r²SCAN predicts that RhRe (P$\bar{6}$m2) has a cell volume V of 28.18 Å³ and a number of formula units Z of 1.
r²SCAN gives zinc blende BeS (F$\bar{4}$3m) a unit cell volume (Z = 4) of 115.4 Å³ and a volume per atom of 14.43 Å³.
rSCAN predicts that PtGaGe (F-43m) has a volume of the unit cell of 212.1 Å³ and a number of formula units Z of 4.
r²SCAN predicts that AlInCu$_{2}$S$_{4}$ (I$\bar{4}$) has a unit-cell volume of 315.2 Å³ and a number of formula units Z of 2.